Computed values

compound  space group  functional  remark  result
orthorhombic BaSrCuAs2  Cmc21  hybrid DFT (HSE06)  doubtful: this method may have relaxed the cell to another structure than the given one  volume of the unit cell (20 atoms) 582.9 Å³; volume per atom 29.14 Å³
cubic Sr2HfPbO6  Fm-3m  SevenNet-0 (machine-learned potential)  -  volume of the conventional unit cell 597.3 Å³; number of atoms in the cell 40; volume per atom 14.93 Å³
monoclinic CdZn3Te4  Cm  RPBE  -  cell volume 514.9 Å³; number of atoms in the cell 16
monoclinic LiMn2O3(OH)3  Cm  DFT (r2SCAN)  -  unit-cell volume 197.8 Å³; number of formula units Z 2; volume per atom 8.240 Å³
orthorhombic LaSe2S  Cmcm  r2SCAN+rVV10  -  cell volume V (Z = 4) 386.6 Å³
rhombohedral Bi3AlTe6  R3m  rVV10  -  unit cell volume (hexagonal axes, Z = 3) 1023 Å³; volume per atom 34.09 Å³
orthorhombic SnSiO4  Cmmm  r2SCAN+D3(BJ)  -  unit cell volume 117.4 Å³; number of formula units Z 2
β-HfMo2O8  -  PET-OMat-S (machine-learned potential)  -  volume of the conventional unit cell 586.0 Å³; number of atoms in the cell 44
RbSrSb  P4/nmm  rSCAN  -  unit cell volume 277.3 Å³; number of atoms in the cell 6
orthorhombic WZr2TiN4  Pmm2  hybrid DFT (HSE06)  -  unit cell volume 84.99 Å³; number of atoms in the cell 8
hexagonal Hf2ReMn3  P63/mmc  DFT (r2SCAN)  -  conventional cell volume (12 atoms) 188.3 Å³; volume per atom 15.69 Å³
triclinic C28H18Cl6  P-1  r2SCAN+rVV10  -  volume of the unit cell (52 atoms) 593.3 Å³
orthorhombic NaLiCrO4  Cmcm  DFT (r2SCAN)  -  unit cell volume (Z = 4) 346.1 Å³
monoclinic C6H4N2O  P21/c  r2SCAN+D3(BJ)  -  unit cell volume 525.9 Å³; number of formula units Z 4
hexagonal NaS  P-6m2  rSCAN  -  unit-cell volume (4 atoms) 89.22 Å³
monoclinic Sr3PdAu3  C2/m  DFT (r2SCAN)  -  cell volume V 770.3 Å³; number of atoms in the cell 28
rock salt ZrN  Fm-3m  DFT-LDA  -  cell volume V (8 atoms) 93.02 Å³
trigonal CoRhAsBi  P3m1  DFT (PBE)  -  unit cell volume 70.96 Å³; number of formula units Z 1
LaPd  Cmcm  PET-MAD-S 1.6 (machine-learned potential)  -  unit-cell volume 202.6 Å³; number of formula units Z 4
cubic Ti5Fe3  Im-3m  DFT (r2SCAN)  -  conventional cell volume 233.3 Å³; number of atoms in the cell 16
tetragonal BaYSb  I4/mmm  GAM  -  cell volume (12 atoms) 454.8 Å³; volume per atom 37.90 Å³
tetragonal RuIr  P4/mmm  PET-OMAD-S (machine-learned potential)  -  unit-cell volume (Z = 1) 27.38 Å³
orthorhombic Cd3Hg3Zn2Se8  Cmm2  DFT (PBE)  -  conventional cell volume 912.0 Å³; number of atoms in the cell 32
Sr2IrRuFe2Si4  C222  DFT (r2SCAN)  doubtful  cell volume (Z = 2) 353.1 Å³